DFT results

PtCu2Zn3 (P4/mmm) / PET-MAD-S 1.6 (machine-learned potential) / cell volume V 78.39 Å³ / number of formula units Z 1
Al1 Cd1 Ni1 Zr1 (P-6m2, #187) / SevenNet-0 (machine-learned potential) / unit cell volume (Z = 2) 141.7 Å³ / volume per atom 17.71 Å³